Measured properties

Q: What Sommerfeld coefficient has been measured for Ni (total heat capacity below 5 K, essentially electronic)?
A: 7.3 mJ/(mol K²).

Q: What Sommerfeld coefficient has been measured for U?
A: 9.88 mJ/(mol K²).

Q: What Sommerfeld coefficient has been measured for CePd3B (antiperovskite LaPd3B type, annealed, low-temperature linear term near 0.4 K)?
A: 3300 mJ/(mol K²).

Task: give the experimental result for Rh.
Answer: Sommerfeld coefficient 5.033 mJ/(mol K²)